Simulation summary

Within r²SCAN with HSE06 band edges, nitrogen on the oxygen site in NiAs-type BaO is found to have a ZPL position for hole capture by a center of charge -1 of 2.13 eV, a structural relaxation energy after a defect of charge -1 captures a hole of 0.66 eV, an average vibrational quantum for hole capture by a center of charge -1 of 33 meV, a Huang–Rhys factor S (lower bound, hole capture, q = -1) of 20.3, a classical nonradiative hole-trapping barrier (defect charge -1 before capture) of 0.82 eV and a PL band maximum ħω_max for radiative capture of a VBM hole in charge state -1 of 1.47 eV.
Iron on the aluminum site in Al2CS (P-4m2) was studied in r²SCAN with HSE06 band edges, where its ZPL position for hole capture by a center of charge 0 equals 0.79 eV, its structural relaxation energy after a defect of charge 0 captures a hole equals 0.28 eV, its average vibrational quantum for hole capture by a center of charge 0 equals 56 meV, its Huang–Rhys factor S (lower bound, hole capture, q = 0) equals 4.9, its classical nonradiative hole-trapping barrier (defect charge 0 before capture) equals 0.24 eV and its PL band maximum ħω_max for radiative capture of a VBM hole in charge state 0 equals 0.52 eV.
Within r²SCAN with HSE06 band edges, N on O's site in Ba2DySbO6 (Fm-3m) is found to have a zero-phonon line energy E_ZPL for capture of an electron by the defect with charge 0 of 3.40 eV, a Franck–Condon shift for electron capture at charge 0 of 1.10 eV, a mean energy of the phonons coupled to electron capture by a center of charge 0 of 49 meV, a lower bound on the Huang–Rhys factor S for electron capture in charge state 0 of 22.3 and a vertical emission energy for radiative electron capture by the 0 state of 2.31 eV.
Within DD-RSH-CAM, Rh on Si's site in 3C-SiC (F-43m) (remark: further charges may be stable) is found to have a ZPL position for hole capture by a center of charge 0 of 1.85 eV, a structural relaxation energy after a defect of charge 0 captures a hole of 0.29 eV, an average vibrational quantum for hole capture by a center of charge 0 of 84 meV, a Huang–Rhys factor S (lower bound, hole capture, q = 0) of 3.4, a classical nonradiative hole-trapping barrier (defect charge 0 before capture) of 2.13 eV and a PL band maximum ħω_max for radiative capture of a VBM hole in charge state 0 of 1.57 eV.
Within r²SCAN with HSE06 band edges, nitrogen on the oxygen site in TiO2-II (remark: further charges may be stable) is found to have a zero-phonon line energy E_ZPL for capture of an electron by the defect with charge 0 of 2.44 eV, a Franck–Condon shift for electron capture at charge 0 of 0.87 eV, a mean energy of the phonons coupled to electron capture by a center of charge 0 of 63 meV, a lower bound on the Huang–Rhys factor S for electron capture in charge state 0 of 13.8 and a vertical emission energy for radiative electron capture by the 0 state of 1.57 eV.
An oxygen vacancy defect in ordered Ba0.25Sr0.75O (Cmmm) (site multiplicity 4, Wyckoff letter h, frac. coords 0.26 0 0.5) was studied in r²SCAN with HSE06 band edges (remark: further charges may be stable), where its ZPL position for hole capture by a center of charge +1 equals 2.43 eV, its structural relaxation energy after a defect of charge +1 captures a hole equals 0.72 eV, its average vibrational quantum for hole capture by a center of charge +1 equals 39 meV, its Huang–Rhys factor S (lower bound, hole capture, q = +1) equals 18.5, its classical nonradiative hole-trapping barrier (defect charge +1 before capture) equals 1.02 eV and its PL band maximum ħω_max for radiative capture of a VBM hole in charge state +1 equals 1.71 eV.
Within r²SCAN+rVV10 with HSE06 band edges, a rhenium vacancy defect in TlRe3Se4Cl2 (P-1) (2i Wyckoff site with reduced coordinates (0.28, 0.42, 0.02)) is found to have a ZPL position for hole capture by a center of charge -2 of 1.59 eV, a structural relaxation energy after a defect of charge -2 captures a hole of 0.29 eV, an average vibrational quantum for hole capture by a center of charge -2 of 17 meV, a Huang–Rhys factor S (lower bound, hole capture, q = -2) of 16.5, a classical nonradiative hole-trapping barrier (defect charge -2 before capture) of 1.48 eV and a PL band maximum ħω_max for radiative capture of a VBM hole in charge state -2 of 1.30 eV.
Hydrogen in an interstitial position in P-Cu2MoS4 was studied in r²SCAN+rVV10 with HSE06 band edges, where its ZPL position for hole capture by a center of charge 0 equals 1.00 eV, its structural relaxation energy after a defect of charge 0 captures a hole equals 0.17 eV, its average vibrational quantum for hole capture by a center of charge 0 equals 46 meV, its PL band maximum ħω_max for radiative capture of a VBM hole in charge state 0 equals 0.83 eV and its spectral width of the emission at room temperature (h⁺ capture, initial q = 0) equals 0.24 eV.
Aluminum on the magnesium site in Ca2MgWO6 (P21/c) was studied in r²SCAN with HSE06 band edges (remark: further charges may be stable), where its ZPL position for hole capture by a center of charge 0 equals 4.02 eV, its structural relaxation energy after a defect of charge 0 captures a hole equals 0.93 eV, its average vibrational quantum for hole capture by a center of charge 0 equals 82 meV, its Huang–Rhys factor S (lower bound, hole capture, q = 0) equals 11.3, its classical nonradiative hole-trapping barrier (defect charge 0 before capture) equals 2.58 eV and its PL band maximum ħω_max for radiative capture of a VBM hole in charge state 0 equals 3.09 eV.
Nb on Zr's site in Sr2Zr3O8 (C2/m) (site 4h at 0 0.26 0.5) was studied in r²SCAN with HSE06 band edges (remark: further charges may be stable), where its ZPL position for hole capture by a center of charge 0 equals 4.17 eV, its structural relaxation energy after a defect of charge 0 captures a hole equals 1.21 eV, its average vibrational quantum for hole capture by a center of charge 0 equals 69 meV, its Huang–Rhys factor S (lower bound, hole capture, q = 0) equals 17.6 and its PL band maximum ħω_max for radiative capture of a VBM hole in charge state 0 equals 2.96 eV.
O vacancy in SrCa3O4 (Pm-3m) (site 3d at 0.5 0 0) was studied in r²SCAN with HSE06 band edges (remark: further charges may be stable), where its zero-phonon line energy E_ZPL for capture of an electron by the defect with charge +2 equals 2.92 eV, its Franck–Condon shift for electron capture at charge +2 equals 0.83 eV, its mean energy of the phonons coupled to electron capture by a center of charge +2 equals 50 meV, its lower bound on the Huang–Rhys factor S for electron capture in charge state +2 equals 16.6, its classical electron capture barrier for charge state +2 equals 1.33 eV and its vertical emission energy for radiative electron capture by the +2 state equals 2.10 eV.
A native nitrogen interstitial in beta-SrCN2 (R-3m) was studied in r²SCAN with HSE06 band edges, where its zero-phonon line energy E_ZPL for capture of an electron by the defect with charge 0 equals 2.39 eV, its Franck–Condon shift for electron capture at charge 0 equals 1.46 eV, its mean energy of the phonons coupled to electron capture by a center of charge 0 equals 86 meV, its classical electron capture barrier for charge state 0 equals 0.15 eV, its vertical emission energy for radiative electron capture by the 0 state equals 0.93 eV and its 300 K emission peak width (FWHM) for capture of a CBM electron by the 0 charge state equals 0.86 eV.
A gallium vacancy defect in CaGa2O4 (P21/c) (Wyck. 4e, frac. coords [0.3, 0.1, 0.89]) was studied in r²SCAN with HSE06 band edges (remark: further charges may be stable), where its ZPL position for hole capture by a center of charge -3 equals 2.73 eV, its structural relaxation energy after a defect of charge -3 captures a hole equals 1.05 eV, its average vibrational quantum for hole capture by a center of charge -3 equals 31 meV, its Huang–Rhys factor S (lower bound, hole capture, q = -3) equals 34.1, its classical nonradiative hole-trapping barrier (defect charge -3 before capture) equals 0.67 eV and its PL band maximum ħω_max for radiative capture of a VBM hole in charge state -3 equals 1.68 eV.
Within r²SCAN with HSE06 band edges, Ag on Ta's site in Ag2Ta4O11 (R-3c) (site 6b at 0 0 0) is found to have a ZPL position for hole capture by a center of charge -4 of 2.13 eV.
Within r²SCAN with HSE06 band edges, Al on Zr's site in Y4Zr3O12 (P-1) (site 1a at 0 0 0) (remark: further charges may be stable) is found to have a zero-phonon line energy E_ZPL for capture of an electron by the defect with charge 0 of 4.55 eV, a Franck–Condon shift for electron capture at charge 0 of 1.30 eV, a mean energy of the phonons coupled to electron capture by a center of charge 0 of 59 meV, a lower bound on the Huang–Rhys factor S for electron capture in charge state 0 of 22.1, a classical electron capture barrier for charge state 0 of 2.03 eV and a vertical emission energy for radiative electron capture by the 0 state of 3.25 eV.
An oxygen vacancy defect in ordered Mg0.5Cd0.25Zn0.25O (I-42m) was studied in r²SCAN with HSE06 band edges (remark: further charges may be stable), where its ZPL position for hole capture by a center of charge +1 equals 1.53 eV, its structural relaxation energy after a defect of charge +1 captures a hole equals 0.94 eV, its average vibrational quantum for hole capture by a center of charge +1 equals 33 meV, its Huang–Rhys factor S (lower bound, hole capture, q = +1) equals 28.2, its classical nonradiative hole-trapping barrier (defect charge +1 before capture) equals 0.09 eV and its PL band maximum ħω_max for radiative capture of a VBM hole in charge state +1 equals 0.59 eV.